Within r²SCAN, GaNiSi5Y2 (space group #38) is found to have a cell volume V (18 atoms) of 323.5 Å³ and a volume per atom of 17.97 Å³. Within GGA-PBEsol, Ge2MoRu3 (space group #123) is found to have a conventional cell volume of 82.34 Å³ and a number of atoms in the cell of 6. Hf2Pt3Zn3Zr (space group #38) was studied in PET-OMat-S (machine-learned potential), where its unit cell volume equals 313.7 Å³, its number of atoms in the cell equals 18 and its volume per atom equals 17.43 Å³. Within HISS, AuCNb2 (space group #194) is found to have a unit-cell volume of 117.7 Å³ and a number of atoms in the cell of 8. Within r²SCAN, FeGe4Ni3Y2 (space group #115) is found to have a cell volume V (Z = 1) of 160.0 Å³. Within r2SCAN+U, FFeO3Sb (space group #38) is found to have a unit-cell volume of 142.7 Å³ and a number of formula units Z of 2. IrCd2 (space group Fm-3m) was studied in N12-SX, where its unit cell volume (12 atoms) equals 256.5 Å³. Within GGA-PBEsol, MnP-type IrSi (space group Pnma) is found to have a cell volume (8 atoms) of 112.3 Å³ and a volume per atom of 14.04 Å³. KI (space group Fm-3m) was studied in rev-vdW-DF2, where its volume of the conventional unit cell (8 atoms) equals 346.7 Å³. Within BEEF-vdW, HfSiZr (space group #194) is found to have a unit cell volume (6 atoms) of 112.0 Å³. Bi2CoNiSi2 (space group #160) was studied in LDA, where its volume of the unit cell (hexagonal axes, 18 atoms) equals 320.7 Å³. CuInO2 (space group P4mm) was studied in LDA, where its volume of the conventional unit cell (Z = 1) equals 45.55 Å³. Within r2SCAN+rVV10, As2Ta3 (space group #139) is found to have a unit cell volume (10 atoms) of 176.0 Å³ and a volume per atom of 17.60 Å³. Within r²SCAN, GeS12Si5 (space group #5) is found to have a cell volume V of 932.8 Å³ and a number of formula units Z of 2. ZrScGa4 (space group P6/mmm) was studied in r²SCAN, where its unit cell volume equals 104.3 Å³, its number of formula units Z equals 1 and its volume per atom equals 17.39 Å³. Within r²SCAN, CVZr2 (space group #187) is found to have a unit cell volume (8 atoms) of 129.8 Å³ and a volume per atom of 16.22 Å³. ZrGe (zirconium monogermanide) (space group #225) was studied in GGA-PBE, where its volume of the unit cell (8 atoms) equals 165.0 Å³ and its volume per atom equals 20.62 Å³. Within GGA-PBE, Cr6Ge6Mn16Si (space group #225) is found to have a volume of the conventional unit cell of 1558 Å³ and a number of atoms in the cell of 116. Within HSE06, Cu3SSe (space group #146) is found to have a volume of the conventional unit cell (hexagonal axes, Z = 3) of 243.4 Å³. Within r²SCAN, La2S3 (lanthanum sulfide) (space group #12) is found to have a conventional cell volume of 632.7 Å³ and a number of atoms in the cell of 20. CdSe3TeZn3 (space group #156) was studied in HISS, where its unit cell volume (8 atoms) equals 203.8 Å³. Within r²SCAN, AlBeC2Sc (space group #156) is found to have a unit-cell volume (5 atoms) of 51.70 Å³. Al2BaHfO6 (space group #155) was studied in GGA-PBEsol, where its unit cell volume (hexagonal axes) equals 323.6 Å³, its number of atoms in the cell equals 30 and its volume per atom equals 10.79 Å³. Au2PbSn3 (space group #115) was studied in PET-OMat-S (machine-learned potential), where its unit cell volume equals 161.8 Å³ and its number of atoms in the cell equals 6.